compound & symmetry & functional & result \\
\hline
CdS0.5625Te0.4375/Hg0.125Cd0.875Se on CdSe(001) & - & HSE06 + spin-orbit coupling & conduction band lineup (second layer measured from the first layer) -0.429 eV; valence band lineup (first layer measured from the second layer) 0.256 eV; computed band gap of the first layer 1.312 eV; computed band gap of the second layer 1.140 eV \\
Ba$_5$O$_{11}$Pt$_2$ & C2/c & r²SCAN & B$_0$ 90 GPa \\